Simulation summary

rock salt ScBi (No. 225) by PBEsol, quasi-harmonic to first order, at constant pressure -> heat capacity at constant pressure at 300 K by PBEsol 49.0 J/(mol K)
NaZnSb (No. 129) by PBEsol, quasi-harmonic to first order, at constant pressure -> heat capacity at constant pressure at 300 K by PBEsol 75.6 J/(mol K)
GdIr4B4 (P42/n) by PBEsol, quasi-harmonic to first order, at constant pressure, with the electrons' part, if any -> heat capacity at constant pressure at 300 K by PBEsol 181.8 J/(mol K)
ScZr (C2/m) by PBEsol, quasi-harmonic to first order, at constant pressure -> heat capacity at constant pressure at 300 K by PBEsol 49.6 J/(mol K)
zircon ThGeO4 by PBEsol, quasi-harmonic to first order, at constant pressure -> heat capacity at constant pressure at 300 K by PBEsol 116.4 J/(mol K)
B1 ZrN by PBEsol, quasi-harmonic to first order, at constant pressure, with the electrons' part, if any -> heat capacity at constant pressure at 300 K by PBEsol 40.4 J/(mol K); vs experimental value: heat capacity = 39.6 J/(mol K) (rock salt)
rock salt LaSe (No. 225) by PBEsol, quasi-harmonic to first order, at constant pressure, with the electrons' part, if any -> heat capacity at constant pressure at 300 K by PBEsol 49.8 J/(mol K); vs experimental value: heat capacity = 11.757 cal/(mol K) (298 K)
TbRhSi3 (I4mm) by PBEsol, quasi-harmonic to first order, at constant pressure, with the electrons' part, if any -> heat capacity at constant pressure at 300 K by PBEsol 114.0 J/(mol K)